NiLiNa$_{3}$TeO$_{6}$ in C2; r2SCAN+U shifted to the HSE06 gap; onset of direct absorption at 1 per μm: 4.87 eV; calculated onset above band gap: 0.83 eV; onset of direct absorption at 10 per μm: 5.31 eV; direct absorption at 589 nm: 0.00 per μm; efficiency of an ideal solar cell 0.5 μm thick by direct absorption: 0.0 %